DFT results

Crystal & Space group & Functional & Result & experiment \\
\hline
Cs2Pt3S4 & Fmmm & r2SCAN+rVV10 shifted to the HSE06 gap & refractive index extrapolated to infinite wavelength 2.47; ion-clamped dielectric constant 6.12; index of refraction n for 589 nm light 2.66; birefringence in the long-wavelength limit 0.156; birefringence at a wavelength of 589 nm 0.136; Abbe no. 8.5 & - \\
6R-I2Pb & - & r2SCAN+rVV10 shifted to the HSE06 gap & refractive index extrapolated to infinite wavelength 2.44; ion-clamped dielectric constant 5.98; index of refraction n for 589 nm light 2.63; birefringence in the long-wavelength limit 0.039; birefringence at a wavelength of 589 nm 0.055; Abbe no. 10 & I2Pb (P-3m1): refractive index 2.7, electronic permittivity 6.1 (in the basal plane, infrared reflectivity) \\
SeSnSrTe & #25 & r2SCAN+rVV10 shifted to the HSE06 gap & refractive index extrapolated to infinite wavelength 3.53; ion-clamped dielectric constant 12.5; birefringence in the long-wavelength limit 1.248; birefringence at a wavelength of 589 nm 0.283; photon energy hν at the 1 per micron onset of direct absorption 0.91 eV; computed absorption threshold measured from the band-gap energy 0.22 eV & - \\
AgK3O2 & #58 & r2SCAN shifted to the HSE06 gap & refractive index extrapolated to infinite wavelength 1.80; ion-clamped dielectric constant 3.26; index of refraction n for 589 nm light 1.87; birefringence in the long-wavelength limit 0.056; birefringence at a wavelength of 589 nm 0.064; Abbe no. 15 & - \\
Mo2Nd2O7 & #88 & r2SCAN+U shifted to the HSE06 gap & refractive index extrapolated to infinite wavelength 2.41; ion-clamped dielectric constant 5.82; index of refraction n for 589 nm light 2.35; birefringence in the long-wavelength limit 0.005; birefringence at a wavelength of 589 nm 0.036; photon energy hν at the 1 per micron onset of direct absorption 1.39 eV & - \\
CaFeO14P4V & #1 & r2SCAN+U shifted to the HSE06 gap & refractive index extrapolated to infinite wavelength 1.70; ion-clamped dielectric constant 2.90; index of refraction n for 589 nm light 1.74; birefringence in the long-wavelength limit 0.049; birefringence at a wavelength of 589 nm 0.060; photon energy hν at the 1 per micron onset of direct absorption 2.61 eV & - \\
CaCeGeO5 & C2/c & r2SCAN shifted to the HSE06 gap & refractive index extrapolated to infinite wavelength 1.88; ion-clamped dielectric constant 3.52; index of refraction n for 589 nm light 1.92; birefringence in the long-wavelength limit 0.085; birefringence at a wavelength of 589 nm 0.096; Abbe no. 30 & - \\
CsHO4RaSi & #4 & r2SCAN shifted to the HSE06 gap & refractive index extrapolated to infinite wavelength 1.69; ion-clamped dielectric constant 2.85; index of refraction n for 589 nm light 1.71; birefringence in the long-wavelength limit 0.003; birefringence at a wavelength of 589 nm 0.003; Abbe no. 57 & - \\
Cr2Li3O6V & #12 & r2SCAN+U shifted to the HSE06 gap & refractive index extrapolated to infinite wavelength 2.05; ion-clamped dielectric constant 4.20; index of refraction n for 589 nm light 2.11; birefringence in the long-wavelength limit 0.235; birefringence at a wavelength of 589 nm 0.313; Abbe no. 17 & - \\
Ga2Na2SeTe3 & #5 & r2SCAN+rVV10 shifted to the HSE06 gap & refractive index extrapolated to infinite wavelength 2.49; ion-clamped dielectric constant 6.20; index of refraction n for 589 nm light 2.74; birefringence in the long-wavelength limit 0.119; birefringence at a wavelength of 589 nm 0.113; photon energy hν at the 1 per micron onset of direct absorption 2.59 eV & - \\
ordered Hg0.5Zn0.5S & #160 & r2SCAN shifted to the HSE06 gap & refractive index extrapolated to infinite wavelength 2.56; ion-clamped dielectric constant 6.55; index of refraction n for 589 nm light 2.75; birefringence in the long-wavelength limit 0.086; birefringence at a wavelength of 589 nm 0.259; photon energy hν at the 1 per micron onset of direct absorption 1.43 eV & - \\
horváthite-(Y) (CF2NaO3Y) & - & r2SCAN shifted to the HSE06 gap & refractive index extrapolated to infinite wavelength 1.56; ion-clamped dielectric constant 2.42; index of refraction n for 589 nm light 1.57; birefringence in the long-wavelength limit 0.145; birefringence at a wavelength of 589 nm 0.154; Abbe no. 69 & refractive index 1.457 (at 589 nm, least principal value) \\
F4Fr2Ni & #139 & r2SCAN+U shifted to the HSE06 gap & refractive index extrapolated to infinite wavelength 1.63; ion-clamped dielectric constant 2.65; index of refraction n for 589 nm light 1.64; birefringence in the long-wavelength limit 0.001; birefringence at a wavelength of 589 nm 0.002; Abbe no. 68 & - \\
CrF6Pd & #148 & r2SCAN+U shifted to the HSE06 gap & refractive index extrapolated to infinite wavelength 1.95; ion-clamped dielectric constant 3.82; index of refraction n for 589 nm light 2.18; birefringence in the long-wavelength limit 0.157; birefringence at a wavelength of 589 nm 0.366; photon energy hν at the 1 per micron onset of direct absorption 2.42 eV & - \\
C7H7Ag2BrO8S & #2 & r2SCAN+rVV10 shifted to the HSE06 gap & refractive index extrapolated to infinite wavelength 1.82; ion-clamped dielectric constant 3.30; index of refraction n for 589 nm light 1.86; birefringence in the long-wavelength limit 0.311; birefringence at a wavelength of 589 nm 0.350; Abbe no. 22 & - \\
BiK4O8Sc3 & #166 & r2SCAN shifted to the HSE06 gap & refractive index extrapolated to infinite wavelength 1.98; ion-clamped dielectric constant 3.93; index of refraction n for 589 nm light 2.04; birefringence in the long-wavelength limit 0.118; birefringence at a wavelength of 589 nm 0.125; Abbe no. 25 & - \\
W2O3(PO4)2 & Pnma & r2SCAN shifted to the HSE06 gap & refractive index extrapolated to infinite wavelength 1.91; ion-clamped dielectric constant 3.65; index of refraction n for 589 nm light 1.96; birefringence in the long-wavelength limit 0.059; birefringence at a wavelength of 589 nm 0.060; Abbe no. 24 & - \\
Sr2PbCl6 & P42/mnm & r2SCAN shifted to the HSE06 gap + spin-orbit coupling & refractive index extrapolated to infinite wavelength 1.75; ion-clamped dielectric constant 3.05; index of refraction n for 589 nm light 1.79; birefringence in the long-wavelength limit 0.044; birefringence at a wavelength of 589 nm 0.047; Abbe no. 26 & - \\
C10H28Cl2N2O2S2 & #2 & r2SCAN+rVV10 shifted to the HSE06 gap & refractive index extrapolated to infinite wavelength 1.63; ion-clamped dielectric constant 2.67; index of refraction n for 589 nm light 1.65; birefringence in the long-wavelength limit 0.066; birefringence at a wavelength of 589 nm 0.069; Abbe no. 55 & - \\
RbLiF3 & P21/c & r2SCAN shifted to the HSE06 gap & refractive index extrapolated to infinite wavelength 1.86; ion-clamped dielectric constant 3.47; index of refraction n for 589 nm light 2.28; birefringence in the long-wavelength limit 0.881; birefringence at a wavelength of 589 nm 1.563; photon energy hν at the 1 per micron onset of direct absorption 2.69 eV & - \\
Al2GaTe3 & #12 & r2SCAN+rVV10 shifted to the HSE06 gap & refractive index extrapolated to infinite wavelength 2.80; ion-clamped dielectric constant 7.83; index of refraction n for 589 nm light 3.15; birefringence in the long-wavelength limit 0.103; birefringence at a wavelength of 589 nm 0.090; photon energy hν at the 1 per micron onset of direct absorption 2.26 eV & - \\
O5Ta2 & #8 & r2SCAN shifted to the HSE06 gap & refractive index extrapolated to infinite wavelength 2.12; ion-clamped dielectric constant 4.50; index of refraction n for 589 nm light 2.18; birefringence in the long-wavelength limit 0.143; birefringence at a wavelength of 589 nm 0.160; Abbe no. 29 & O5Ta2 (phase not stated): refractive index 2.24 (single crystal, at 514.5 nm), electronic permittivity 4.84 (from refractive index squared) \\
Br6LiNaPu & #163 & r2SCAN+rVV10 shifted to the HSE06 gap & refractive index extrapolated to infinite wavelength 1.94; ion-clamped dielectric constant 3.77; index of refraction n for 589 nm light 2.17; birefringence in the long-wavelength limit 0.025; birefringence at a wavelength of 589 nm 0.179; photon energy hν at the 1 per micron onset of direct absorption 2.12 eV & - \\
C4H8CdO6 & #14 & r2SCAN+rVV10 shifted to the HSE06 gap & refractive index extrapolated to infinite wavelength 1.62; ion-clamped dielectric constant 2.63; index of refraction n for 589 nm light 1.64; birefringence in the long-wavelength limit 0.124; birefringence at a wavelength of 589 nm 0.130; Abbe no. 59 & - \\
NiTa2F12 & P-1 & r2SCAN+U+rVV10 shifted to the HSE06 gap & refractive index extrapolated to infinite wavelength 1.58; ion-clamped dielectric constant 2.49; index of refraction n for 589 nm light 1.59; birefringence in the long-wavelength limit 0.020; birefringence at a wavelength of 589 nm 0.021; Abbe no. 60 & - \\
C3H9Cl2N5 & P-1 & r2SCAN+rVV10 shifted to the HSE06 gap & refractive index extrapolated to infinite wavelength 1.70; ion-clamped dielectric constant 2.90; index of refraction n for 589 nm light 1.74; birefringence in the long-wavelength limit 0.262; birefringence at a wavelength of 589 nm 0.292; Abbe no. 31 & - \\
In3S6Sb & #11 & r2SCAN+rVV10 shifted to the HSE06 gap & refractive index extrapolated to infinite wavelength 2.92; ion-clamped dielectric constant 8.53; index of refraction n for 589 nm light 3.32; birefringence in the long-wavelength limit 0.213; birefringence at a wavelength of 589 nm 0.316; photon energy hν at the 1 per micron onset of direct absorption 2.43 eV & - \\
BiGaTe & #6 & r2SCAN shifted to the HSE06 gap + spin-orbit coupling & refractive index extrapolated to infinite wavelength 3.41; ion-clamped dielectric constant 11.6; index of refraction n for 589 nm light 3.85; birefringence in the long-wavelength limit 0.518; birefringence at a wavelength of 589 nm 0.219; photon energy hν at the 1 per micron onset of direct absorption 0.91 eV & - \\
Na2CaPuSe4 & P2/m & r2SCAN+rVV10 shifted to the HSE06 gap & refractive index extrapolated to infinite wavelength 2.50; ion-clamped dielectric constant 6.26; index of refraction n for 589 nm light 2.98; birefringence in the long-wavelength limit 0.318; birefringence at a wavelength of 589 nm 1.029; photon energy hν at the 1 per micron onset of direct absorption 1.51 eV & - \\
BiClMoO4 & #12 & r2SCAN shifted to the HSE06 gap + spin-orbit coupling & refractive index extrapolated to infinite wavelength 2.13; ion-clamped dielectric constant 4.52; index of refraction n for 589 nm light 2.21; birefringence in the long-wavelength limit 0.144; birefringence at a wavelength of 589 nm 0.165; Abbe no. 19 & - \\
FrOsF6 & R-3 & r2SCAN shifted to the HSE06 gap & refractive index extrapolated to infinite wavelength 1.59; ion-clamped dielectric constant 2.51; index of refraction n for 589 nm light 1.60; birefringence in the long-wavelength limit 0.012; birefringence at a wavelength of 589 nm 0.012; Abbe no. 45 & - \\
Br4I2TeTl2 & #87 & r2SCAN+rVV10 shifted to the HSE06 gap & refractive index extrapolated to infinite wavelength 2.58; ion-clamped dielectric constant 6.65; index of refraction n for 589 nm light 2.95; birefringence in the long-wavelength limit 0.220; birefringence at a wavelength of 589 nm 0.512; photon energy hν at the 1 per micron onset of direct absorption 2.61 eV & - \\